Calculated properties

Compound & Symmetry & Method & Result \\
\hline
rhombohedral In$_2$GaAlO$_6$ & R3 & HSE06@PBE & theoretical minimum direct band gap 3.922 eV \\
G-phase Hf$_6$Co$_{16}$Ge$_7$ & - & r2SCAN & calculated density 11.02 g cm⁻³; decomposition energy (negative if stable) 22 meV atom⁻¹; crystal binding energy relative to isolated atoms 5.25 eV atom⁻¹; electronic density of states at the Fermi level N(E$_F$) 0.38 per eV per atom \\